Ti4Co2Pt3 (P-3m1); r2SCAN; Ti 3d electron count per atom (filled states) 2.9; band center ε_3d − E_F of occupied Ti states -2.49 eV; Co 3d electron count per atom (filled states) 7.7; band center ε_3d − E_F of occupied Co states -2.50 eV; Pt 5d electron count per atom (filled states) 8.8; band center ε_5d − E_F of occupied Pt states -4.41 eV
GdAu2(SO4)4 (C2/m); r2SCAN; Gd 5d electron count per atom (filled states) 1.1; centroid of the occupied Gd 5d PDOS (E_VBM = 0) -6.47 eV; Gd 4f electron count per atom (filled states) 7.0; centroid of the occupied Gd 4f PDOS (E_VBM = 0) -4.77 eV; Au 5d electron count per atom (filled states) 9.1; centroid of the occupied Au 5d PDOS (E_VBM = 0) -4.11 eV
tau-Ni20AlB14; r2SCAN; Ni 3d electron count per atom (filled states) 8.8; band center ε_3d − E_F of occupied Ni states -2.50 eV; Al 3p electron count per atom (filled states) 2.3; band center ε_3p − E_F of occupied Al states -4.90 eV; B 2p electron count per atom (filled states) 2.7; band center ε_2p − E_F of occupied B states -5.53 eV
MgZn2-type YbCd2; r2SCAN; Yb 5d electron count per atom (filled states) 2.3; band center ε_5d − E_F of occupied Yb states -2.28 eV; Yb 4f electron count per atom (filled states) 13.8; band center ε_4f − E_F of occupied Yb states -0.33 eV; Cd 4d electron count per atom (filled states) 9.9; band center ε_4d − E_F of occupied Cd states -9.16 eV
Ca6MnO8 (Fm-3m); r2SCAN+U; Mn 3d electron count per atom (filled states) 4.8; centroid of the occupied Mn 3d PDOS (E_VBM = 0) -3.12 eV; O 2p electron count per atom (filled states) 5.3; centroid of the occupied O 2p PDOS (E_VBM = 0) -1.34 eV
Y6P5Br (C2/m); r2SCAN; Y 4d electron count per atom (filled states) 2.0; band center ε_4d − E_F of occupied Y states -3.59 eV; P 3p electron count per atom (filled states) 4.0; band center ε_3p − E_F of occupied P states -3.18 eV; Br 4p electron count per atom (filled states) 5.3; band center ε_4p − E_F of occupied Br states -6.85 eV
CsLaZn2Cl8 (R-3); r2SCAN+rVV10; Cs 5p electron count per atom (filled states) 6.0; centroid of the occupied Cs 5p PDOS (E_VBM = 0) -5.99 eV; La 5d electron count per atom (filled states) 1.5; La 4f electron count per atom (filled states) 0.2; centroid of the occupied La 4f PDOS (E_VBM = 0) -1.56 eV; Zn 3d electron count per atom (filled states) 10
SrY2GeN4 (Cmcm); r2SCAN; Y 4d electron count per atom (filled states) 1.6; centroid of the occupied Y 4d PDOS (E_VBM = 0) -2.19 eV; Ge 4s electron count per atom (filled states) 0.9; centroid of the occupied Ge 4s PDOS (E_VBM = 0) -10.14 eV; Ge 4p electron count per atom (filled states) 1.3; centroid of the occupied Ge 4p PDOS (E_VBM = 0) -3.96 eV
Rb4Na2BiSb (P-6m2); r2SCAN+rVV10; Rb 4p electron count per atom (filled states) 6.0; centroid of the occupied Rb 4p PDOS (E_VBM = 0) -12.18 eV; Bi 6s electron count per atom (filled states) 1.8; centroid of the occupied Bi 6s PDOS (E_VBM = 0) -9.08 eV; Bi 6p electron count per atom (filled states) 4.7; centroid of the occupied Bi 6p PDOS (E_VBM = 0) -0.49 eV
HfCoRuIn (F-43m); r2SCAN; In 5s electron count per atom (filled states) 1.1; band center ε_5s − E_F of occupied In states -7.04 eV; In 5p electron count per atom (filled states) 2.4; band center ε_5p − E_F of occupied In states -3.61 eV
CsZn2ScBr8 (R-3); r2SCAN+rVV10; Cs 5p electron count per atom (filled states) 6.0; centroid of the occupied Cs 5p PDOS (E_VBM = 0) -6.72 eV; Zn 3d electron count per atom (filled states) 10; centroid of the occupied Zn 3d PDOS (E_VBM = 0) -5.88 eV; Sc 3d electron count per atom (filled states) 1.5; Br 4p electron count per atom (filled states) 5.5
SrAlGeH (P3m1); r2SCAN; Al 3p electron count per atom (filled states) 2.1; centroid of the occupied Al 3p PDOS (E_VBM = 0) -3.75 eV; Ge 4s electron count per atom (filled states) 1.3; centroid of the occupied Ge 4s PDOS (E_VBM = 0) -8.29 eV; Ge 4p electron count per atom (filled states) 3.7; centroid of the occupied Ge 4p PDOS (E_VBM = 0) -1.78 eV